First-principles data

r2SCAN+rVV10 with HSE06 band edges gives selenium on the mercury site (Se_Hg) in BaHgSe2 (Pmc21, orthorhombic) (2b (0.5, 0.35, 0.84)) (remark: further charges may be stable) a (1+/2+) double donor level above the valence band of 0.29 eV, a (1+/2+) double donor level below the conduction band of 1.28 eV, a (0/1+) donor level above the valence band of 0.53 eV, a (0/1+) donor level below the conduction band of 1.04 eV, a (2-/0) transition level above the valence band of 1.10 eV and a (2-/0) transition level below the conduction band of 0.47 eV. GGA-PBEsol predicts that Li2CdSiSe2STe (Cm) (+1.6% biaxial strain in the (001) plane) has a minimum optical phonon frequency ω_min at the Γ point (imaginary modes negative) of 50.36 cm-1, an average electronic part of the relative permittivity of 6.276 and a zero-frequency electronic refractive index (directional average) of 2.505.